Calculated properties

a-Zr₀.₅₆Si₀.₂₈Al₀.₁₁Hf₀.₀₅O₁.₉₄₅ | r2SCAN+rVV10 (remark: a learned potential made the glass) | density 4.441 g/cm³ | Young's modulus 104.066 GPa | mean coordination of the cations 5.439 | mean bond length 1.992 Å | formation energy -3.378 eV/atom
C₂₀H₁₉N in P1̄, triclinic | r2SCAN+rVV10 shifted to the HSE06 gap | refractive index at 589 nm (at 55° from c) 1.68 | refractive index at 589 nm (at 36° from c) 1.84 | refractive index at 589 nm (at 31° from b) 2.15
HfRuFeGa in F-43m | DFT-PBEsol | net magnetic moment 0.2 μB per atom
PrNi₄Ru in Cmmm, orthorhombic, (131) face | DFT-r2SCAN | work function 4.0 eV
Si₄GeC₃ in P4̄3m, cubic | DFT-r2SCAN | lowest optical phonon at the zone centre (negative if imaginary) 216.4 cm⁻¹
YIrF₆ in R3̄, rhombohedral | DFT-r2SCAN | electron mass (in the ab plane) 2.0 m_e | electron mass (along c) 1.7 m_e
Ba₃(PO₄)₂ in R3̄m, rhombohedral, holes | r2SCAN + spin-orbit coupling | Seebeck coefficient at 900 K (doping 1e+18 per cm³) 835 μV/K | Seebeck coefficient at 900 K (doping 1e+19 per cm³) 637 μV/K | Seebeck coefficient at 900 K (doping 1e+20 per cm³) 438 μV/K | Seebeck coefficient at 900 K (doping 1e+21 per cm³) 242 μV/K
Ca₅Ag₄ in P2₁/c, monoclinic | DFT-r2SCAN | formation energy -0.3 eV per atom
dolomite-type BaTi(BO₃)₂ in R3̄, rhombohedral | the RPA on formation and cohesion (on r2SCAN's orbitals) | cohesive energy by the RPA 6.25 eV per atom
HfPd8Zn2 in C2/m | DFT-r2SCAN | interband ε2 (3 eV) 15 | interband ε2 (5 eV) 6.6
InWO₄F in C2/m, monoclinic | DFT-r2SCAN | nearest neighbours (W–O) 1.77 Å | nearest neighbours (In–F) 2.10 Å
AlW₂MoO₈ in P2/c, monoclinic | r2SCAN+U and HSE06 | highest polar longitudinal frequency 824 cm-1
K₃PaSe₈ in I4̄2m, tetragonal | r2SCAN+rVV10 | energy above hull 2 meV/atom | cohesive energy 3.68 eV/atom | density 4.37 g/cm³ | formation energy with spin-orbit coupling -1.078 eV/atom
CuMn2F9 in P-3m1 | r2SCAN+U | volume 14 Å³ per atom
SrGeTeO6 in P312 | DFT-r2SCAN | electron mass (in the ab plane) 0.44 m_e | electron mass (along c) 0.66 m_e
ZnC₄N₂H₄I₂ in P2₁/m, monoclinic | r2SCAN+rVV10 | mean electron effective mass 3.50 electron masses